| formula | symmetry | method | result |
|---|---|---|---|
| Mn2Ni3Ge | R-3m | DFT-r2SCAN | unsigned quadrupole coupling constant (QCC) of Ni 14.2 MHz; highest-frequency Ni NQR line 7.47 MHz; electric field gradient V_zz at Ge -11.2 ×10²¹ V/m²; EFG asymmetry (Ge) 0.00; unsigned quadrupole coupling constant (QCC) of Ge 53.0 MHz; highest-frequency Ge NQR line 8.84 MHz |
| Hf2TiInB | P4/mmm | DFT-r2SCAN | unsigned quadrupole coupling constant (QCC) of Ti 75.9 MHz; highest-frequency Ti NQR line 16.3 MHz; electric field gradient V_zz at In -2.53 ×10²¹ V/m²; EFG asymmetry (In) 0.00; unsigned quadrupole coupling constant (QCC) of In 47.2 MHz; highest-frequency In NQR line 7.87 MHz |
| Tl2Ag2GeTe4 | Fmm2 | r2SCAN+rVV10 | unsigned quadrupole coupling constant (QCC) of Ge 5.20 MHz; highest-frequency Ge NQR line 0.823 MHz |
| CoTaSe2 | P2_1/c | r2SCAN+rVV10 | unsigned quadrupole coupling constant (QCC) of Ta 2167 MHz; highest-frequency Ta NQR line 446 MHz |